Calculated properties

rhombohedral beryllium zinc telluride (Be<sub>3</sub>Zn<sub>4</sub>Te<sub>7</sub>) (R3m) by PET-OMat-S (machine-learned potential) → elastic constant C44 23.40 GPa, Poisson's ratio (Hill average) 0.265
tetragonal Mg-Hf-Sc compound Mg<sub>2</sub>Hf<sub>2</sub>Sc (I4/mmm) by PET-OMat-S (machine-learned potential) → elastic constant C44 52.90 GPa, Poisson's ratio (Hill average) 0.284, longitudinal speed of sound in a polycrystal 4.037 km/s, transverse speed of sound in a polycrystal 2.217 km/s, elastic Debye temperature 261.0 K
RbNbCl6 (R-3m) by PET-MAD-S 1.6 (machine-learned potential) → elastic constant C44 7.08 GPa, Poisson's ratio (Hill average) 0.314
tetragonal Fe-Rh-Pt compound Fe<sub>5</sub>RhPt<sub>2</sub> (I4/mmm) by MACE-MPA-0 (machine-learned potential) → elastic constant C44 113.2 GPa, Poisson's ratio (Hill average) 0.344, longitudinal speed of sound in a polycrystal 5.007 km/s, transverse speed of sound in a polycrystal 2.438 km/s, elastic Debye temperature 342.8 K
rhombohedral Bi<sub>3</sub>H<sub>4</sub>MnNS<sub>6</sub> (R3) by PET-OMat-S (machine-learned potential) → elastic constant C44 16.67 GPa, Poisson's ratio (Hill average) 0.316, longitudinal speed of sound in a polycrystal 2.773 km/s, transverse speed of sound in a polycrystal 1.437 km/s, elastic Debye temperature 176.3 K
tetragonal Ag<sub>2</sub>CuFeO<sub>8</sub>P<sub>2</sub> (P-4), on the lattice of Ag2FeCuAs2O8 by PET-OMat-S (machine-learned potential) (remark: doubtful: it relaxed to a cell whose proportions differ from the given one's by over 8%) → elastic constant C44 22.19 GPa, Poisson's ratio (Hill average) 0.285, longitudinal speed of sound in a polycrystal 4.009 km/s, transverse speed of sound in a polycrystal 2.199 km/s, elastic Debye temperature 294.8 K
rhombohedral Al<sub>5</sub>InN<sub>4</sub>P<sub>2</sub> (R3) by PET-OMat-S (machine-learned potential) → elastic constant C44 33.67 GPa, Poisson's ratio (Hill average) 0.298, longitudinal speed of sound in a polycrystal 7.284 km/s, transverse speed of sound in a polycrystal 3.907 km/s, elastic Debye temperature 522.8 K
Zr2NbSb (P4/mmm) by PET-OMat-S (machine-learned potential) → elastic constant C44 42.58 GPa, Poisson's ratio (Hill average) 0.318, longitudinal speed of sound in a polycrystal 4.794 km/s, transverse speed of sound in a polycrystal 2.475 km/s, elastic Debye temperature 297.8 K
tetragonal HgPb<sub>2</sub>SSe<sub>2</sub> (I4mm) by PET-OMAD-S (machine-learned potential) → elastic constant C44 8.97 GPa, Poisson's ratio (Hill average) 0.348, longitudinal speed of sound in a polycrystal 3.015 km/s, transverse speed of sound in a polycrystal 1.455 km/s, elastic Debye temperature 165.1 K
hexagonal Co-Ag-Cu compound Co<sub>3</sub>AgCu<sub>3</sub> (P6<sub>3</sub>mc) by MACE-MPA-0 (machine-learned potential) → elastic constant C44 42.40 GPa, Poisson's ratio (Hill average) 0.326
Ga3BP4 (R3m) by GFN1-xTB (tight binding) → elastic constant C44 39.09 GPa, Poisson's ratio (Hill average) 0.292, Vickers hardness (empirical estimate) 6.058 GPa, longitudinal speed of sound in a polycrystal 6.177 km/s, transverse speed of sound in a polycrystal 3.349 km/s, elastic Debye temperature 410.2 K
tetragonal Y-Sc-Ir compound YSc<sub>4</sub>Ir<sub>5</sub> (P4/mmm) by PET-OMat-S (machine-learned potential) → elastic constant C44 71.86 GPa, Poisson's ratio (Hill average) 0.320, longitudinal speed of sound in a polycrystal 4.498 km/s, transverse speed of sound in a polycrystal 2.315 km/s, elastic Debye temperature 297.3 K
hexagonal Re-Pt compound RePt<sub>3</sub> (P6<sub>3</sub>/mmc) by DFT (PBEsol) → elastic constant C44 94.31 GPa, Poisson's ratio (Hill average) 0.335, longitudinal speed of sound in a polycrystal 4.688 km/s, transverse speed of sound in a polycrystal 2.334 km/s, elastic Debye temperature 317.1 K
tetragonal Pd-Pt-Li-Zn compound PdPtLiZn (I4/mmm) by DFT (PBEsol) → elastic constant C44 77.13 GPa, Poisson's ratio (Hill average) 0.311, longitudinal speed of sound in a polycrystal 4.276 km/s, transverse speed of sound in a polycrystal 2.239 km/s, elastic Debye temperature 316.0 K
tetragonal AsCsNaPZn<sub>2</sub> (P4mm), 1 + 1 superlattice by PET-OMat-S (machine-learned potential) → elastic constant C44 12.40 GPa, highest zone-centre vibration of the computed cell 269.8 cm⁻¹, Poisson's ratio (Hill average) 0.223, longitudinal speed of sound in a polycrystal 3.308 km/s, transverse speed of sound in a polycrystal 1.975 km/s, elastic Debye temperature 218.9 K
cubic Ta-W-Rh compound Ta<sub>2</sub>WRh (Fm-3m) by DFT (PBEsol) → elastic constant C44 108.7 GPa, Poisson's ratio (Hill average) 0.326, longitudinal speed of sound in a polycrystal 4.869 km/s, transverse speed of sound in a polycrystal 2.475 km/s, elastic Debye temperature 327.3 K
tetragonal P<sub>4</sub>SiSnZn<sub>2</sub> (I-4) by PET-MAD-S 1.6 (machine-learned potential) → elastic constant C44 59.26 GPa, Poisson's ratio (Hill average) 0.245, longitudinal speed of sound in a polycrystal 5.746 km/s, transverse speed of sound in a polycrystal 3.339 km/s, elastic Debye temperature 401.5 K